SnMn₃O₈ [No. 3], tin-119 Mössbauer spectra
functional: r2SCAN meta-GGA
isomer shift against CaSnO3 or SnO2 (Sn): 0.12 mm/s
quadrupole splitting (Sn): 0.49 mm/s
field gradient Vzz (Sn): -5.44 ×10²¹ V/m²
field gradient's asymmetry (Sn): 0.73

Sn₂Ba₆OS [No. 225]
functional: r2SCAN+rVV10
electrons per atom (filled shells, Ba 5p): 5.9
band centre from the Fermi level (filled shells, Ba 5p): -14.46 eV
electrons per atom (filled shells, Sn 5s): 1.7
band centre from the Fermi level (filled shells, Sn 5s): -6.40 eV
electrons per atom (filled shells, Sn 5p): 4.2
band centre from the Fermi level (filled shells, Sn 5p): -1.09 eV

CuSrK₂Cl₅ [No. 36]
functional: r2SCAN+rVV10
energy above hull: 33 meV/atom
cohesive energy: 3.72 eV/atom
density: 2.84 g/cm³

C₁₆H₂₀Mo₆N₆NiO₂₂ [No. 2]
functional: r2SCAN+rVV10
nearest neighbours (O–H): 0.97 Å
nearest neighbours (N–H): 1.02 Å
nearest neighbours (C–H): 1.08 Å
nearest neighbours (C–N): 1.34 Å
nearest neighbours (C–C): 1.37 Å
nearest neighbours (Mo–O): 1.70 Å

CuYF₆ [No. 166]
functional: SevenNet-0 (machine-learned potential)
volume: 11.2 Å³/atom

V₄Bi₆CaO₂₀ [No. 2], Li-on-Ca substitution, in the growth that favours it most
functional: r2SCAN with HSE06 band edges
remark: further charges may be stable
formation energy with Fermi level in mid gap: 0.13 eV

Zr₃S [No. 63]
functional: r2SCAN meta-GGA
formation energy: -0.91 eV/atom

VNbTa₆P₈ [No. 35]
functional: r2SCAN meta-GGA
density: 9.89 g/cm³
energy above competing phases: 21 meV/atom
cohesive energy: 6.37 eV/atom
states at Fermi level: 0.05 per eV per atom

Zr₂AgTeO₈ [No. 12]
functional: r2SCAN meta-GGA
sizes of spin moments (with spin-orbit coupling, Ag): 0.44 μB

Sn₂AlHf₅ [No. 140]
functional: r2SCAN meta-GGA
elastic constant (C11): 233 GPa
elastic constant (C12): 97.6 GPa
elastic constant (C13): 61.2 GPa
elastic constant (C33): 207 GPa
elastic constant (C44): 38.4 GPa
elastic constant (C66): 77.2 GPa

Pt₂Ge [No. 157], Ir-on-Ge substitution (site 1 of 2), 1 in 9
functional: GGA-PBEsol
lattice constant a: 6.935 Å
lattice constant c: 3.305 Å
mean distance from the doped site to its 9 nearest neighbours: 2.651 Å
change in volume per atom: 0.541 %

hexagonal Sb₂Te [No. 164]
functional: rev-vdW-DF2
volume: 32.0 Å³/atom

Cu2As [P4/nmm]
functional: r2SCAN+rVV10
density: 8.11 g/cm³
energy above competing phases: 3 meV/atom
cohesive energy: 3.77 eV/atom
states at Fermi level: 0.31 per eV per atom

HgₓMg₁₋ₓSe (x = 0.125)–CdS₁₋ₓSeₓ (x = 0.0625) heterointerface, (001) orientation, at the in-plane lattice constant of InP
functional: HSE06 + spin-orbit coupling
electron barrier from the first layer into the second: -0.630 eV
hole barrier from the first layer into the second: 0.032 eV
calculated first layer's gap: 2.630 eV
calculated second layer's gap: 2.033 eV

AuSb₂As [No. 25]
functional: r2SCAN meta-GGA
absorption of a small sphere in water (400 to 700 nm): 7.0 μm²/μm³
absorption of a small sphere in water (700 to 1350 nm): 2.5 μm²/μm³

AgBi5Nb4O18 [Cm]
functional: r2SCAN meta-GGA
mean Bader basin volume (Ag): 16.3 Å³
mean Bader basin volume (Bi): 18.5 Å³
mean Bader basin volume (Nb): 9.2 Å³
mean Bader basin volume (O): 13.2 Å³

GeSi₃ [No. 115]
functional: PET-MAD-S 1.6 (machine-learned potential)
mean lattice thermal conductivity at 300 K: 84.39 W/(m K)
lattice thermal conductivity across the c axis at 300 K: 90.50 W/(m K)
lattice thermal conductivity along the c axis at 300 K: 72.17 W/(m K)
mean lattice thermal conductivity at 300 K with a single isotope of each element: 94.27 W/(m K)
observed: Si0.75Ge0.25 (alloy, amorphous): thermal conductivity 0.76 W/(m K) (298 K, cross-plane, sputtered film), thermal conductivity 0.76 W/(m K) (298 K, sputtered film, out-of-plane)

Fe₂MgSr₄O₆S₂ [No. 115]
functional: r2SCAN meta-GGA
bulk over shear modulus: 1.72
longitudinal sound speed: 6.01 km/s
transverse sound speed: 3.44 km/s
mean sound speed: 3.82 km/s
Debye temperature: 450 K
minimum lattice thermal conductivity: 1.1 W/(m K)

AgPtPd₂Sc₄ [No. 166]
functional: r2SCAN meta-GGA
mean Bader charge (Sc): 1.61 e
mean Bader charge (Pd): -1.55 e
mean Bader charge (Pt): -2.10 e
mean Bader charge (Ag): -1.24 e

MoₓW₁₋ₓSe₂ (x = 0.5)/HfSeS van der Waals heterostructure
functional: r2SCAN+rVV10
binding energy: 15.5 meV/Å²
spacing: 3.43 Å
interface dipole: -0.0471 eV

Pt₂MnSc [No. 139]
functional: r2SCAN meta-GGA
calculated band gap with spin-orbit coupling: 0.00 eV

K6Na3AlSb4 [P63/mmc]
functional: r2SCAN+rVV10
highest mode slope: 11.1 cm-1/GPa
highest mode Gruneisen parameter: 0.66
least Gruneisen parameter of modes from 50 cm-1: 0.5
bulk modulus: 20 GPa

CsHF [No. 12], +0.75% uniaxial strain along [100]
functional: r2SCAN meta-GGA
volume: 23.7 Å³/atom

InCd₃ [No. 221]
functional: r2SCAN meta-GGA
plasma frequency: 9.47 eV
rms Fermi velocity: 15.5 ×10⁵ m/s
resistivity times mean free path: 8.67 ×10⁻¹⁶ Ω m²